r2SCAN+rVV10 predicts that nitrosyl tetrafluoroborate (P2_12_12_1) has a mass per unit volume of 2.45 g/cm^3, an energy above the lowest-energy combination of other phases of 8 meV/atom and an E_coh of 4.57 eV/atom. As measured, (NO)(BF4) (rhombic, Pnma) has a density of 2.185 g/cm³ (298 K). r²SCAN predicts that WPd12 (Im-3) has a mass per unit volume of 12.04 g/cm^3, an energy above the lowest-energy combination of other phases of 69 meV/atom, an E_coh of 4.40 eV/atom and an electronic DOS g(E_F) of 0.76 per eV per atom. r²SCAN predicts that CuGeBiTe (R3m) has a mass per unit volume of 6.864 g/cm^3, an average nearest-neighbor distance of 2.612 Å, a unit-cell edge length a of 4.337 Å, a lattice constant c of 21.07 Å and a mean distance between the bismuth site and the 4 closest atoms of 2.765 Å. r²SCAN gives In3AuZr4 (P4/mmm) a mass per unit volume of 8.86 g/cm^3, an energy above the lowest-energy combination of other phases of 28 meV/atom, an E_coh of 4.62 eV/atom and an electronic DOS g(E_F) of 0.75 per eV per atom. r²SCAN predicts that Al2PdZr2 (P4/mbm) (remark: elastically unstable) has a mass per unit volume of 6.17 g/cm^3. r2SCAN+rVV10 gives non-crystalline Si–Na–Al–O (17.2 at.% Si, 13.4 at.% Na, 11.3 at.% Al and 58.1 at.% O) (remark: a learned potential made the glass) a dens. of 2.40 g/cm^3. r2SCAN+rVV10 predicts that Hf15SiO32 (P-4m2) has a mass per unit volume of 10.25 g/cm^3, an energy above the lowest-energy combination of other phases of 59 meV/atom and an E_coh of 7.85 eV/atom. r²SCAN predicts that InAu3Pd (Cmcm) has a mass per unit volume of 15.40 g/cm^3, an energy above the lowest-energy combination of other phases of -3 meV/atom, an E_coh of 3.60 eV/atom and an electronic DOS g(E_F) of 0.27 per eV per atom. r²SCAN predicts that Ca2Sn (Pnma) has a mass per unit volume of 3.45 g/cm^3 and an E_coh of 3.24 eV/atom. In the lab, it shows a density of 3.47 g/cm³ (single crystal, 273 K). r2SCAN+rVV10 predicts that non-crystalline Al–Si–O–N (24.1 at.% Al, 15.4 at.% Si, 47.1 at.% O and 13.3 at.% N) (remark: a learned potential made the glass) has a mass density ρ_m of 2.893 g/cm^3, a Young's modulus E of 137.646 GPa, an average cation coordination number of 4.238, a bond length averaged over all bonds of 1.767 Å and a formation energy per atom of -2.629 eV/atom. r2SCAN+U predicts that molybdenum(V) oxide (C2/c) has a mass per unit volume of 5.55 g/cm^3 and an energy above the lowest-energy combination of other phases of 50 meV/atom. r²SCAN gives AgIrMg2 (P6_3/mmc) a mass per unit volume of 8.25 g/cm^3, an energy above the lowest-energy combination of other phases of 393 meV/atom, an E_coh of 3.27 eV/atom and an electronic DOS g(E_F) of 0.31 per eV per atom.